{"compound": "Ag2YSbSe4", "space_group": "P2/m", "system": "121Sb Mössbauer spectrum", "method": "DFT (r2SCAN)", "δIS (Sb, rel. to InSb) [mm/s]": -7.63, "eQV_zz(Sb) [mm/s]": 0.75, "principal component of the electric field gradient at the antimony site [×10²¹ V/m²]": -1.71, "electric field gradient asymmetry η at the antimony nucleus": 0.68}
{"compound": "Al2SiO", "space_group": "I-42d", "system": "electrons", "method": "HSE06+SOC", "maximum S²σ/τ at 300 K [×10¹⁰ W/(m K² s)]": 2.3, "maximum S²σ/τ at 600 K [×10¹⁰ W/(m K² s)]": 7.2, "maximum S²σ/τ at 900 K [×10¹⁰ W/(m K² s)]": 13}
{"compound": "cesium cadmium tin fluoride Cs3Cd2SnF9", "space_group": "P-3m1", "method": "DFT (r2SCAN)", "Bader partial charge averaged over Cs sites [e]": 0.91, "Bader partial charge averaged over Cd sites [e]": 1.48, "Bader partial charge averaged over Sn sites [e]": 1.66, "Bader partial charge averaged over F sites [e]": -0.82}
{"compound": "Ni12Sn3Sb", "space_group": "P4/mmm", "method": "DFT (r2SCAN)", "N(EF) including spin-orbit coupling [per eV per atom]": 0.27}
{"compound": "InSbSe", "space_group": "Pm", "method": "hybrid DFT (HSE06)", "calculated E_gap [eV]": 1.36}
{"compound": "tantalum niobium molybdenum sulfide TaNb2MoS8", "space_group": "P-6m2", "system": "neutral Nb self-interstitial, supercell size: 48 atoms", "method": "rVV10", "DOS within ~0.4 eV of EF [states/eV per atom]": 0.380, "degree of spin polarisation around EF [%]": -2.36, "total magnetic moment per cell [μB]": 1.469, "largest single-site spin moment (m_max) [μB]": 0.206}
{"compound": "barium palladium selenide Ba2PdSe", "space_group": "Cmcm", "method": "r²SCAN+rVV10", "solar-weighted absorptance of an optically thick sample [%]": 69, "VLT (10 nm film) [%]": 53, "width of the hyperbolic frequency range [eV]": 0.00, "mean imaginary dielectric constant ε₂ due to interband transitions at wavelengths of 800 to 2500 nm": 7.2}
{"compound": "Cu2HgSiSeS3", "space_group": "Cm", "method": "DFT (r2SCAN)", "wavenumber of the highest-lying longitudinal polar phonon [cm-1]": 509}